Compound & Space group & Case & Functional & Remark & Magnetic moment [μ_B/atom] \\
\hline
alpha-diniobium carbide & Pnma & - & DFT (r2SCAN) & - & 0.00 \\
BaCaMgN2 & P3m1 & - & DFT (PBEsol) & - & 0.00 \\
Bi$_{2}$InTe$_{3}$Cl$_{3}$ & R-3 & - & r2SCAN+rVV10 & - & 0.00 \\
MgNi$_{11}$H$_{6}$ & P-3m1 & - & DFT (PBE) & - & 0.00 \\
LaMgPdHg & Cmc2$_{1}$ & - & DFT (PBE) & - & 0.00 \\
ScMoO3(PO4) & R3 & - & r2SCAN+U & - & 0.00 \\
LuRh2Sn & Fm-3m & - & DFT (r2SCAN) & - & 0.19 \\
BaBi$_{3}$Fe$_{4}$O$_{12}$ & Pm & - & r2SCAN+U & - & 0.00 \\
RbCrO2 & P63/mmc & - & r2SCAN+U & the magnetic order is undecided & 0.00 \\
sodium hexafluorocobaltate(III) & P2$_{1}$/c & - & DFT (r2SCAN) & - & 0.00 \\
LaAu$_{3}$ & Pmmn & - & r2SCAN+rVV10 & - & 0.00 \\
Ba$_{2}$Nb$_{2}$O$_{5}$ & P4/mmm & - & DFT (r2SCAN) & - & 0.00 \\
NaCdP & P63/mmc & - & r2SCAN+rVV10 & - & 0.00 \\
Sr$_{2}$Pb & Fm-3m & - & DFT (r2SCAN) & - & 0.00 \\
TlAgCd$_{2}$S$_{4}$ & I-4 & - & r2SCAN+rVV10 & - & 0.00 \\
NaV2O5F & I212121 & - & DFT (r2SCAN) & - & 0.00 \\
PbCl2-type barium bromide chloride & Pnma & - & DFT (r2SCAN) & - & 0.00 \\
CaTa2S4 & Imm2 & - & DFT (r2SCAN) & - & 0.00 \\
HfCo & - & (110) surface slab, roughly 9 Å in thickness, outermost Hf sites occupied by Fe & DFT (PBEsol) & - & 1.21 \\
ZrTi$_{2}$O$_{3}$ & P-62m & - & DFT (r2SCAN) & - & 0.00 \\
Mn$_{3}$O$_{2}$F$_{2}$ & P-4m2 & - & r2SCAN+U & - & 0.00 \\
barium titanium sulfide & P6$_{3}$mc & - & r2SCAN+rVV10 & - & 0.00 \\
CaLaSbBr2 & P21/m & - & DFT (PBE) & - & 0.00 \\
AgAsS$_{2}$ & Cmc2$_{1}$ & - & r2SCAN+rVV10 & - & 0.00 \\